Within DFT (LDA), Ga2Se2Te (space group #109) is found to have a unit cell volume (20 atoms) of 549.4 Å³.
AlGa3N3P (space group #6) was studied in DFT-r2SCAN, where its unit cell volume equals 104.8 Å³ and its number of atoms in the cell equals 8.